Calculated properties

Formula	Symmetry	System	Method	Result
ScTiNi2Sn2	R3m	(10-11) surface, ending in half a plane of Ni over Sc and, on the other side, ending in half a plane of Ni over Sn	r²SCAN	mean E_surf 1.80 J m-2; mean tensile surface stress averaged over in-plane directions 0.8 N/m
Ga₂NiLa(001) surface	Cmmm, #65	Ni₂Ga₃ termination above La₂Ga and, on the other side, La₂Ga termination above Ni₂Ga₃	r²SCAN	mean E_surf 1.28 J m-2; mean tensile surface stress averaged over in-plane directions 0.7 N/m
Ru₂Mg₃(110) surface	P4₁32, #213	2 Mg termination above Mg, 2 Mg and 2 Ru and, on the other side, Mg termination above 2 Mg and 2 Ru	r²SCAN	mean E_surf 1.41 J m-2; mean tensile surface stress averaged over in-plane directions 0.9 N/m
tetragonal SRO327(101) surface	-	Sr termination above O, Sr and O and, on the other side, O termination above Sr and O	r²SCAN	mean E_surf 1.21 J m-2; mean tensile surface stress averaged over in-plane directions 1.6 N/m
SrV6O11	P63/mmc	(10-10) surface, ending in 2 O (out of SrVO4) over 4 V, SrVO4 and O and, on the other side, ending in SrVO2 (out of SrVO4) over O	r²SCAN	mean E_surf 1.57 J m-2; mean tensile surface stress averaged over in-plane directions 2.0 N/m
Ba₂GeSb₄S₁₀(001) surface	P4₂/mbc, #135	2 S termination above Ba₂Ge and, on the other side, 2 S termination above Sb₄S₂	r2SCAN+rVV10	mean E_surf 0.45 J m-2; mean tensile surface stress averaged over in-plane directions 0.4 N/m
L12 MnNi3	Pm-3m	(100) surface, ending in MnNi over 2 Ni and, on the other side, ending in 2 Ni over MnNi	r²SCAN	mean E_surf 2.48 J m-2; mean tensile surface stress averaged over in-plane directions 1.5 N/m
ZnCd₃Te₄(110) surface	P4̄3m, #215	Te termination above 2 Cd and, on the other side, CdZnTe₂ termination above Te	r2SCAN+rVV10	mean E_surf 0.38 J m-2; mean tensile surface stress averaged over in-plane directions 0.3 N/m
Zn₄TiZr₅(001) surface	P4/mmm, #123	Zn termination above Zr, Zn, Zr, Zn, Zr and Zn and, on the other side, Zr termination above Ti	r²SCAN	mean E_surf 1.68 J m-2; mean tensile surface stress averaged over in-plane directions 2.4 N/m
InBiTe₂(101̄1) surface	R3m, #160	a half layer of Bi termination above Te and, on the other side, a half layer of Bi termination above In	r2SCAN+rVV10	mean E_surf 0.44 J m-2; mean tensile surface stress averaged over in-plane directions 0.4 N/m
GaAgTeSe(101) surface	I2₁2₁2₁, #24	Te termination above Ga and, on the other side, Ag termination above Se	r2SCAN+rVV10	mean E_surf 0.46 J m-2; mean tensile surface stress averaged over in-plane directions 0.1 N/m
TiAl₃N₄(210) surface	Pm3̄m, #221	TiN (out of AlTiN₂) termination above Al₂N₂ and, on the other side, AlN (out of AlTiN₂) termination above Al₂N₂	r²SCAN	mean E_surf 2.20 J m-2; mean tensile surface stress averaged over in-plane directions 2.5 N/m
Mg₅Te₄Se(101̄0) surface	P3m1, #156	Mg₅Te₅ termination above Mg₅Te₃Se₂ and, on the other side, Mg₅Te₃Se₂ termination above Mg₅Te₅	r2SCAN+rVV10	mean E_surf 0.43 J m-2; occupied surface-state energy referenced to the valence band top 0.21 eV; mean tensile surface stress averaged over in-plane directions 0.1 N/m
Pt₄BaAs₆(111̄) surface	C2/c, #15	a half layer of Ba termination above As	r²SCAN	mean E_surf 1.31 J m-2; mean tensile surface stress averaged over in-plane directions 1.0 N/m
Zr6SnBi2	P-62m	(0001) surface, ending in Zr3Sn over Zr3Bi2 and, on the other side, ending in Zr3Bi2 over Zr3Sn	r²SCAN	mean E_surf 1.55 J m-2; mean tensile surface stress averaged over in-plane directions 1.3 N/m
Ga7Te10	R32	(11-20) surface, ending in Te over 2 Te and, on the other side, ending in 2 Te over 2 Ga and Te	r2SCAN+rVV10	mean E_surf 0.31 J m-2; depth of empty surface states below the conduction band minimum 0.20 eV; mean tensile surface stress averaged over in-plane directions -0.1 N/m
Cd₇MgTe₈(210) surface	F4̄3m, #216	a half layer of Te termination above 4 Cd and, on the other side, a half layer of Te termination above MgCd₃	r2SCAN+rVV10	mean E_surf 0.58 J m-2; occupied surface-state energy referenced to the valence band top 0.91 eV; mean tensile surface stress averaged over in-plane directions 0.2 N/m
HfSr₂GeO₆(100) surface	P4/mmm, #123	HfGeO₄ termination above Sr₂O₂ and, on the other side, Sr₂O₂ termination above HfGeO₄	r²SCAN	mean E_surf 1.11 J m-2; occupied surface-state energy referenced to the valence band top 0.86 eV; mean tensile surface stress averaged over in-plane directions 1.9 N/m
Ru₂WMg(100) surface	Fm3̄m, #225	2 Ru termination above MgW and, on the other side, MgW termination above 2 Ru	r²SCAN	mean E_surf 3.08 J m-2; mean tensile surface stress averaged over in-plane directions 2.5 N/m
Ta3Mo5	Immm	(011) surface, ending in Ta over Mo and Ta and, on the other side, ending in Mo over Mo, Ta, Mo and Mo	r²SCAN	mean E_surf 3.30 J m-2; mean tensile surface stress averaged over in-plane directions 3.1 N/m
CaLaAl3O7	Cmm2	(100) surface, ending in half a plane of O over AlO and, on the other side, ending in half a plane of O over La2Al2O4	r²SCAN	mean E_surf 1.68 J m-2; occupied surface-state energy referenced to the valence band top 1.38 eV; depth of empty surface states below the conduction band minimum 0.58 eV; mean tensile surface stress averaged over in-plane directions 0.5 N/m
Ga₂Mg₆N(100) surface	Fm3̄m, #225	Mg₄N termination above Mg₂Ga₂ and, on the other side, Mg₂Ga₂ termination above Mg₄N	r²SCAN	mean E_surf 0.93 J m-2; mean tensile surface stress averaged over in-plane directions 1.2 N/m
Zr₆CN₃(011̄2) surface	R3, #146	2 Zr termination above 2 N and, on the other side, 2 Zr termination above CN	r²SCAN	mean E_surf 1.96 J m-2; mean tensile surface stress averaged over in-plane directions 1.9 N/m
La3Cu2Sn2	Immm	(011) surface, ending in half a plane of La over Cu and, on the other side, ending in half a plane of La over Sn	r²SCAN	mean E_surf 1.13 J m-2; mean tensile surface stress averaged over in-plane directions 0.5 N/m